Calculated properties

BaCu3 [Pmmn] / r2SCAN / calculated bandgap: 0.00 eV
CaPt(PO4)2 [P-3] / HSE06 / calculated bandgap: 4.30 eV